First-principles data

compound & symmetry & system & method & remark & electron effective mass [m_e] & experiment \\
\hline
Sn₂GeSiO₈ & I-4 & +1.5% (100) biaxial strain, out-of-plane dimension fixed & PBEsol+D3 & - & 0.18 & - \\
MgGeS₃ & R-3 & - & LDA & - & 0.45 & - \\
zinc-blende ZnSe & F-43m & P = 1 GPa & PBEsol & - & 0.10 & ZnSe (zincblende, F-43m) at ambient pressure: electron mass = 0.17 m_e (300 K, density-of-states) \\
InAl₂PAs₂ & I-4m2 & - & PBEsol & - & 0.11 & - \\
B₂PSb & R3m & uniaxial strain ∥ [0001]: +3%, transverse dimensions constant & r²SCAN+D4 & - & 0.32 & - \\
CaZn₂P₂ & P-3m1 & uniaxial strain ∥ [0001]: -2% & RPBE+D3 & - & 0.33 & - \\
α-rhombohedral B & - & biaxial ε∥ = -1.6%, (10-10) plane & LDA & - & 2.27 & unstrained B (β-rhombohedral, R-3m): electron mass = 4.5 m_e \\
LiYPdSn & F-43m & - & r²SCAN+rVV10 & - & 0.60 & - \\
BaPbZr₂O₆ & Pmm2 & - & LDA & - & 0.68 & - \\
NaCl-type BaSe & - & P = 3 GPa & WC & - & 0.37 & - \\
GaAlSe₂ & R3m & - & r²SCAN+rVV10 & - & 0.50 & - \\
BeTe & F-43m & uniaxial strain ∥ [111]: +2%, transverse dimensions constant & PW91 & - & 0.38 & - \\
6H-SiC & - & uniaxial strain ∥ [0001]: +3% & PBEsol & - & 0.67 & unstrained SiC (6H, P63mc): electron mass = 0.61 m_e \\
YTh2TaO8 & P2/c & - & r2SCAN & - & 3.81 & - \\
BeZnS₂ & P-4m2 & - & PBEsol & - & 0.41 & - \\
orthorhombic BaCl2 & Pnma & - & PBEsol & - & 0.70 & - \\
CdBeSSe & R3m & - & PBEsol & - & 0.18 & - \\
Bi2CoAlO6 & R3 & - & vdW-DF-C09 & - & 0.91 & - \\
Ba₂HfPbO₆ & P4/mmm & uniaxial strain ∥ [001]: -2.4% & PBEsol & - & 0.19 & - \\
BN & F-43m & biaxial ε∥ = -0.5%, (111) plane & PW91 & - & 0.39 & - \\
CsSbF6 & R-3 & - & PBEsol & - & 0.87 & - \\
RbInSe₂ & R-3m & - & PBEsol & - & 0.13 & - \\
InB₃N₄ & P-43m & - & PBEsol & - & 0.92 & - \\
cubic perovskite CsHgF₃ & - & P = 5 GPa & PBE & - & 0.34 & - \\
rock-salt MgO & - & uniaxial strain ∥ [001]: +1.6% & PBEsol & - & 0.34 & - \\
GaAlP₂ & P3m1 & biaxial ε∥ = +1.2%, (11-20) plane & PBE & doubtful & 0.30 & - \\
CaBi₂SnO₆ & R-3 & biaxial ε∥ = -0.75%, (0001) plane & PBE & - & 0.57 & - \\
SnZnO₂ & P3m1 & - & PBE & - & 0.48 & - \\
matlockite-type PbFI & - & - & GLLB-SC & - & 0.39 & - \\
Ga₂GeO₅ & C2/c & - & r2SCAN & - & 0.26 & - \\
ZnBeSe₂ & I-42d & - & r2SCAN & - & 0.22 & - \\
ScTaO₄ & Cmc2₁ & - & LDA & doubtful & 2.00 & - \\